Computed values

CoNi4Be8 [P2/m]
functional: r2SCAN, harmonic
highest frequency in the r²SCAN phonon dispersion: 604 cm-1
lowest phonon frequency at cell-doubling wave vectors from r2SCAN (negative values denote imaginary modes): 58 cm-1
ratio of the frequencies just above and just below the lowest phonon gap in r2SCAN (1 for a gapless spectrum): 1.03
harmonic ρc_v(298 K) from r2SCAN: 3.63 MJ/(m³·K)